Computed values

## cubic ScFeCo2 (space group Fm-3m), gap: HSE06
Meep, on r2SCAN results
mask's difference in best focus between two pitches: 15.6 nm
contrast of the mask's dense lines: 92.6 %

## tetragonal WB, gap: HSE06
Meep, on r2SCAN results
mask's difference in best focus between two pitches: 5.4 nm
contrast of the mask's dense lines: 95.3 %